First-principles data

| Compound | Space group | Method | Result |
|---|---|---|---|
| TlSe-type thallium monosulfide | - | HSEsol | unit cell volume 407.7 Å³; number of formula units Z 8 |
| Pb3GeSn2 | Imm2 | r2SCAN | unit cell volume (Z = 2) 435.6 Å³; volume per atom 36.30 Å³ |